{"formula": "WS2, doped with 10^18.4 cm⁻³ Ta, grown at 650 °C with anion share 0.3", "xc": "VASP (PBEsol)", "base-10 logarithm of the hole concentration per cm³": 17.86, "chemical-potential supersaturation [eV]": -0.998}